Simulation summary

PtAu₃Al₈ in Pm3̄m by PET-MAD-S 1.6 (machine-learned potential) -> volume of the conventional unit cell 215.9 Å³, number of atoms in the cell 12
InAs₂Se₂ in R3̄m by rev-vdW-DF2 -> unit cell volume (hexagonal axes) 346.6 Å³, number of formula units Z 3, volume per atom 23.11 Å³
ordered In₁.₅Ga₀.₅SSe₂ in P1 by PBEsol -> volume of the unit cell (10 atoms) 266.3 Å³
SrMnSb2 in P4/nmm by r²SCAN -> unit cell volume 227.8 Å³, number of formula units Z 2
Ga₂AlAs₃ in Imm2 by GFN1-xTB (tight binding) -> volume of the unit cell (Z = 2) 278.4 Å³
Sc3InN4 in C2/m by PET-OMat-S (machine-learned potential) -> unit cell volume 190.3 Å³, number of formula units Z 2, volume per atom 11.90 Å³
Rb₃Nb₂S₁₁ in P2₁/c by HSEsol -> unit-cell volume (Z = 4) 1747 Å³
Pt₄Cd₃Al in I4/mmm by HSE06 -> conventional cell volume 261.9 Å³, number of formula units Z 2
Li₃AgH₄S₄ in P2 by HSE06 -> unit cell volume 197.4 Å³, number of formula units Z 1
TiNi2In in Fm-3m by LAK -> cell volume V 234.6 Å³, number of atoms in the cell 16, volume per atom 14.66 Å³
ordered Ba₀.₅Sr₁.₅H₃Br in Cm by optPBE-vdW -> unit cell volume 464.5 Å³, number of atoms in the cell 24
CsZnTlF4 in I4mm by PET-MAD-S 1.6 (machine-learned potential) -> volume of the unit cell 254.9 Å³, number of atoms in the cell 14
tetragonal spinel Cu₂GeO₄ by r²SCAN+U -> cell volume 297.9 Å³, number of formula units Z 4, volume per atom 10.64 Å³
ScGa₂Br₅ in C2/c by r²SCAN+rVV10 -> volume of the unit cell 920.0 Å³, number of atoms in the cell 32
V2O5 in R-3m by PET-OMat-S (machine-learned potential) -> unit cell volume (hexagonal axes, 21 atoms) 379.2 Å³, volume per atom 18.06 Å³
Ga2Al3P4As in R3m by PBEsol -> unit-cell volume (hexagonal axes) 624.3 Å³, number of atoms in the cell 30, volume per atom 20.81 Å³
PrAgAl₂ in R3̄m by r²SCAN -> unit cell volume (hexagonal axes) 747.7 Å³, number of atoms in the cell 36, volume per atom 20.77 Å³
NaCl-type magnesium selenide by PBEsol+D3 -> volume of the unit cell 161.8 Å³, number of atoms in the cell 8
gadolinium tungstate (Gd₂W₃O₁₂) in Pbcn by r²SCAN -> unit cell volume 1485 Å³, number of formula units Z 4, volume per atom 21.84 Å³
MnCoTi₂O₆ in R3 by PET-OMat-S (machine-learned potential) -> volume of the unit cell (hexagonal axes) 325.3 Å³, number of formula units Z 3
LiAgGa₂S₄ in Pmn2₁ by r²SCAN -> volume of the unit cell (Z = 2) 331.5 Å³, volume per atom 20.72 Å³
BaYCa₂Pt in P4/mmm by r²SCAN -> unit cell volume 185.2 Å³, number of atoms in the cell 5
NbWCr₂N₂ in P4mm by MACE-MPA-0 (machine-learned potential) -> volume of the conventional unit cell (6 atoms) 66.29 Å³
CsCuO2 in Cmcm by TM -> cell volume V (Z = 4) 345.5 Å³